antifluorite Rb2O in Fm-3m by HSE06 => unit cell volume (Z = 4) 310.8 Å³, volume per atom 25.90 Å³
intermetallic MoRu3 in P-6m2 by PET-MAD-S 1.6 (machine-learned potential) => unit cell volume 56.20 Å³, number of atoms in the cell 4
intermetallic Ti3Ir2NiAl3 in P-62m by optB88-vdW => unit cell volume (Z = 1) 135.3 Å³
zinc cobalt iron oxide ZnCo3Fe8O16 in P-4m2 by r2SCAN+U => unit cell volume (Z = 1) 301.8 Å³
strontium indium germanide Sr3In4Ge2 in C2/m by PET-OMAD-S (machine-learned potential) => unit cell volume 495.7 Å³, number of formula units Z 2
cesium calcium hydride Cs2CaH4 in I4/mmm by PBEsol => unit cell volume 312.1 Å³, number of atoms in the cell 14, volume per atom 22.29 Å³
intermetallic MnNi3 in P4/mmm by MEAM (force field) => unit cell volume 45.20 Å³, number of atoms in the cell 4
KBaPb2Hf2TiTaS12 in Pm by r²SCAN => unit cell volume 470.2 Å³, number of atoms in the cell 20
silver indium antimonide Ag6InSb in P-6m2 by PBEsol => unit cell volume 145.8 Å³, number of atoms in the cell 8, volume per atom 18.22 Å³
lead chromium oxide PbCr2O6 in P-31m by HSE06 => unit cell volume 112.3 Å³, number of formula units Z 1
intermetallic CaPb3 in Pm-3m by r²SCAN => unit cell volume 118.6 Å³, number of formula units Z 1
Ti3GeO8 in Cmmm by r2SCANh => unit cell volume 241.0 Å³, number of atoms in the cell 24, volume per atom 10.04 Å³
Ga5SbAs4 in I-4m2 by HISS => unit cell volume 470.9 Å³, number of formula units Z 2
sodium lithium vanadium fluoride NaLiVF6 in P312 by PET-OMat-S (machine-learned potential) => unit cell volume (9 atoms) 107.5 Å³
lanthanum niobium oxide LaNbO4 in P2/c by r²SCAN => unit cell volume (Z = 2) 165.1 Å³, volume per atom 13.76 Å³
InPSTe2 in Imm2 by r²SCAN => unit cell volume 559.6 Å³, number of formula units Z 4
LiCo2IO6 in R3 by PET-OMat-S (machine-learned potential) => unit cell volume (hexagonal axes, 30 atoms) 306.6 Å³
IrPTe in Pca21 by PBEsol => unit cell volume (12 atoms) 219.6 Å³, volume per atom 18.30 Å³
strontium gold germanide Sr2Au5Ge3 in Ibam by r²SCAN => unit cell volume 872.0 Å³, number of atoms in the cell 40
Cs3CdCl5 in I4/mcm by r2SCAN+rVV10 => unit cell volume (36 atoms) 1239 Å³
intermetallic Hf3Pt in P63/mmc by r²SCAN => unit cell volume (Z = 2) 156.5 Å³, volume per atom 19.56 Å³
manganese boride MnB2 in Pbam by r²SCAN => unit cell volume 204.0 Å³, number of atoms in the cell 24, volume per atom 8.500 Å³
KCa14B5N15 in P4/m by r²SCAN => unit cell volume 519.4 Å³, number of atoms in the cell 35
La3Ir2O10 in C2/m by r²SCAN => unit cell volume (Z = 2) 395.4 Å³, volume per atom 13.18 Å³